First-principles data

We ran DFT-r2SCAN on MgZr6Sn (P-6m2, hexagonal) and found that its elastic constant (C11) is 156 GPa, its elastic constant (C12) is 67.6 GPa, its elastic constant (C13) is 56.2 GPa, its elastic constant (C33) is 179 GPa and its elastic constant (C44) is 44.1 GPa.
When V2Mn (Cmcm, orthorhombic) is calculated with DFT-r2SCAN, the volume is 12.6 Å³/atom.
When ordered Sn0.25Ge0.75 (R-3m, rhombohedral) (+3% uniaxial strain along [11-20]) is calculated with DFT-HSE06, the volume is 26.3 Å³/atom.
When SmErS2Br2 (Pmm2, orthorhombic) is calculated with r2SCAN+rVV10 shifted to the HSE06 gap, the refractive index at 589 nm (along a) is 2.23, the refractive index at 589 nm (along b) is 2.28 and the refractive index at 589 nm (along c) is 2.13.
When V2CN (Amm2) (on the lattice of Ta2CN) is calculated with PBEsol+DMFT, the calculated band gap is 0.00 eV.
We ran DFT-r2SCAN on the 151Eu Mössbauer spectrum of LaEu2Pt3Pb3 (Amm2) and found that its isomer shift against EuF3 (Eu) is -7.8 mm/s, its quadrupole coupling (Eu) is 4.06 mm/s, its field gradient Vzz (Eu) is 3.23 ×10²¹ V/m² and its field gradient's asymmetry (Eu) is 0.57.
When 1T-TiTe2 is calculated with r2SCAN+rVV10, the field gradient Vzz (Ti) is -2.76 ×10²¹ V/m², the field gradient's asymmetry (Ti) is 0.00, the quadrupole coupling size (Ti) is 16.5 MHz, the highest NQR line (Ti) is 3.53 MHz, the field gradient Vzz (Te) is -8.35 ×10²¹ V/m² and the field gradient's asymmetry (Te) is 0.00.
When Ba2Pb3O8 (C2/m, monoclinic) is calculated with r2SCAN shifted to the HSE06 gap, the calculated onset above band gap is 0.41 eV, the onset of direct absorption at 10 per μm is 3.45 eV, the direct absorption at 589 nm is 0.00 per μm and the efficiency of an ideal solar cell 0.5 μm thick by direct absorption is 5.3 %.
We ran DFT (LDA) on ordered In0.8Ga0.2As (I-4, tetragonal) (remark: doubtful: it includes the strain energy of another functional's geometry) and found that its formation energy is -0.22 eV/atom.
We ran DFT-r2SCAN on Ni15IrGe4 (P4/mmm, tetragonal) and found that its sizes of spin moments (with spin-orbit coupling, Ir) is 0.78 μB and its net spin moment (with spin-orbit coupling) is 4.57 μB per formula unit.
We ran r2SCAN+rVV10 on CsLiZn2Br6 (C2/c, monoclinic) and found that its mean Bader charge (Cs) is 0.87 e, its mean Bader charge (Li) is 0.90 e, its mean Bader charge (Zn) is 1.03 e and its mean Bader charge (Br) is -0.64 e.
When CaMg3Se4 (Cm) (-3.6% uniaxial strain along [010]) is calculated with DFT-r2SCAN, the lattice constant a is 15.95 Å, the lattice constant b is 4.170 Å, the lattice constant c is 7.663 Å, the density is 3.176 g/cm³, the mean distance to the nearest neighbour is 2.590 Å and the shortest distance from Mg to its first shell of neighbours is 2.539 Å.
We ran DFT-r2SCAN on Ba3IrO6 (P4/mnc, tetragonal) and found that its nearest neighbours (Ir–O) is 1.93 Å and its nearest neighbours (Ba–O) is 2.52 Å.
When TaVGe (P4/nmm, tetragonal) is calculated with DFT-r2SCAN, the lattice constant a is 3.587 Å, the lattice constant c is 7.068 Å, the density is 11.12 g/cm³, the mean distance to the nearest neighbour is 2.579 Å and the shortest distance from V to another atom is 2.536 Å.
When K2TcBr4Cl2 (C2/m, monoclinic) is calculated with r2SCAN+rVV10, the electron density of states mass is 3.7 m_e, the effective density of conduction states at 300 K is 1.8e+20 per cm³, the distance to the next conduction band of its spin is 0.03 eV, the hole mass is 2.5 m_e, the hole density of states mass is 3.3 m_e and the effective density of valence states at 300 K is 1.5e+20 per cm³.
We ran Stillinger-Weber (force field) on HgZn2Te3 (P3m1, trigonal) (+1.2% shear strain between [1-100] and [11-20]) and found that its lowest optical phonon at the zone centre (negative if imaginary) is 37.23 cm⁻¹.
We ran AMSET (r2SCAN's bands fitted to HSE06's, with spin-orbit coupling) on cubic SrGeO3 (temperature: 300, bands: hse06, carriers: electrons, doping: 19) and found that its Seebeck coefficient with 10¹⁹ electrons per cm³ at 300 K by AMSET is -84 μV/K, its peak power factor with electrons at 300 K by AMSET is 3.6 μW/(cm K²), its peak power factor with electrons at 300 K by AMSET along the best axis is 3.6 μW/(cm K²), its ratio of the best axis's peak power factor with electrons at 300 K by AMSET to the worst axis's at that doping is 1.0 and its peak figure of merit with electrons at 300 K for an assumed lattice is 0.10.
We ran r2SCAN with spin–orbit coupling on electrons in the conduction band of Ba6Ge2NF (P2_1/c, monoclinic) (remark: The undoped crystal's own electrons and holes change the coefficient by 10 μV/K or more up to 10¹⁸ per cm³ at 600 K and up to 10¹⁹ at 900 K, and the second set's often at heavier doping and lower temperature too. Those values hang on the gap, and on giving electrons and holes the same relaxation time. r2SCAN usually makes a gap too narrow. HSE06 gives these bands a gap of 0.78 eV) and found that its highest power factor over relaxation time (300 K) is 6.2 ×10¹⁰ W/(m K² s), its highest power factor over relaxation time (600 K) is 17 ×10¹⁰ W/(m K² s) and its highest power factor over relaxation time (900 K) is 28 ×10¹⁰ W/(m K² s).
We ran DFT-HSE06 on the (10-1) surface of Y2AlCrO6 (P21/c) (ending in 2 O over O, from the bulk band edges) and found that its surface electron affinity is 1.24 eV.
When Cs3KZn2Br8 (P-3m1) is calculated with r2SCAN+rVV10, the volume is 37.6 Å³/atom.
We ran DFT-PBEsol on Si3C (R-3m, rhombohedral) and found that its density of states within about 0.2 eV of the Fermi level is 0.208 states/eV per atom.
We ran r2SCAN+rVV10 on a-(SiO2)0.913(B2O3)0.087 (remark: a learned potential made the glass) and found that its mean Born charge (B) is 2.23 e, its mean Born charge (O) is -1.58 e and its mean Born charge (Si) is 3.20 e.
We ran DFT-PBEsol on ScAgCd2 (Fm-3m, cubic) (on the lattice of ScAgZn2) and found that its lowest optical phonon at the zone centre (negative if imaginary) is 164.1 cm⁻¹.
We ran SevenNet-0 (machine-learned potential) on Ta3Pd2 (I4/mmm, tetragonal) and found that its volume is 17.0 Å³/atom.
When PdPb2 (I4/mcm) is calculated with DFT-r2SCAN, the elastic constant (C11) is 112 GPa, the elastic constant (C12) is 59.1 GPa, the elastic constant (C13) is 56.0 GPa, the elastic constant (C33) is 104 GPa, the elastic constant (C44) is 13.4 GPa and the elastic constant (C66) is 23.1 GPa.
We ran r2SCAN+rVV10 on Cs2ZnS2 (Ibam) and found that its energy above hull is 0.0 meV/atom, its cohesive energy is 3.17 eV/atom and its density is 4.19 g/cm³.
When Fr2KH3 (I4/mmm, tetragonal) is calculated with DFT-PBEsol, the elastic Debye temperature is 143.7 K.
We ran PBE0 on Si_Hf–O_i in HfO2 (Pca2_1, orthorhombic) (remark: some electrons of Si_Hf–O_i(-4) may be the host's own) and found that its binding energy (positive if they attract) (Si_Hf(-2) + O_i(-2) → Si_Hf–O_i(-4)) is 0.30 eV.
When CaCo2GeP (I4mm, tetragonal) is calculated with DFT-r2SCAN, the electrons per atom (filled shells, P 3p) is 3.9 and the band centre from the Fermi level (filled shells, P 3p) is -4.73 eV.
We ran DFT-r2SCAN on ZnCm2TiO6 (P2_1/c, monoclinic) and found that its electron density of states mass is 6.4 m_e, its effective density of conduction states at 300 K is 4e+20 per cm³, its distance to the next conduction band of its spin is 0.00 eV, its hole mass is 10 m_e, its hole density of states mass is 18 m_e and its effective density of valence states at 300 K is 2e+21 per cm³.
When Cu_Ta (q = 0) in KCu2TaSe4 (Pm, monoclinic) (32-atom cell, from the pure elements) is calculated with r2SCAN+SOC (remark: doubtful: it includes the strain energy of another functional's geometry), the formation energy is 4.64 eV.
We ran DFT-r2SCAN on Sr5As2OS (P4/mmm, tetragonal) and found that its r2SCAN gap without the coupling is 1.48 eV.